Simulation summary

orthorhombic BeSiN$_2$ (space group Pca2$_1$, no. 29) was studied in DFT-r2SCAN, where its cell volume equals 137.2 Å³ and its number of formula units Z equals 4. Within BLYP, Hf3SnO8 (space group Amm2) is found to have a cell volume of 288.6 Å³ and a number of formula units Z of 2.